Simulation summary

HSE06+D3 predicts that GaS in R3m, rhombohedral has a net spin moment of 0.00 μ_B/atom. rVV10 predicts that Mo2SSe2Te in R3m has a calculated min. direct gap of 0.605 eV. r2SCAN+rVV10 gives Rb3SnBr6 in R-3, rhombohedral a hull distance of 48 meV atom⁻¹, an atomisation energy per atom of 3.00 eV/atom, a D_calc of 3.71 g/cm^3 and an E_form (SOC) of -1.510 eV/atom. r²SCAN predicts that SeO2 in P41212 has an electric field gradient V_zz at Se of -37.4 ×10²¹ V/m², a η_Q(Se) of 0.69, an electric field gradient V_zz at O of 14.6 ×10²¹ V/m², a η_Q(O) of 0.18, an O quadrupolar coupling magnitude of 9.03 MHz and a highest nuclear quadrupole resonance frequency of oxygen of 2.69 MHz. PBEsol+DMFT predicts that TiSn2 in I4/mcm has a largest long-lived d-shell local moment in the paramagnetic state of 0.238 Bohr magnetons, a maximum instantaneous local moment of a d shell of 1.674 Bohr magnetons and an effective mass enhancement of 1.190. r²SCAN gives La7Rh3 in P63mc, hexagonal a ħω_p of 1.9 eV, an rms Fermi velocity of 0.21 ×10⁶ m/s, an ω_log of 7.1 meV, a λ-weighted rms phonon frequency √⟨ω²⟩ of 8.4 meV, a λ⟨(ħω)²⟩ of 61 meV² and a phonon energy at which the cumulative electron-phonon coupling λ(ω) reaches half its total of 7.2 meV. HSE06 predicts that Ta3NbC2N2 in Pmm2, orthorhombic (remark: doubtful: it includes the strain energy of another functional's geometry) has a formation energy from the elements of -0.77 eV/atom. r2SCAN+rVV10 predicts that Fd-3m Si(100) on Fm-3m SrO(100) has a work of separation W_sep of 1.07 J m⁻², a closest atomic contact across the interface of 1.71 Å and an interface dipole Δ of 3.67 eV. G₀W₀@r2SCAN predicts that Sr2LaSbO6 in P21/c has a calculated difference between the direct and fundamental G0W0 band gaps without excitonic effects of 0.18 eV. r²SCAN gives CsNO2 in P3121, trigonal a refractive index for light polarized perpendicular to the c axis of 1.537 and a n_c of 1.606. PBEsol gives NaAgYInI6 in R3, rhombohedral ((0001) plane strained biaxially by +2%, remaining dimensions unchanged) a softest optical mode frequency at q = 0 (negative if unstable) of 28.33 cm⁻¹. r2SCAN+U predicts that alpha-CoV2O6 (remark: without LO-TO splitting) has a maximum zone-center phonon frequency (no LO-TO splitting) of 932 cm⁻¹.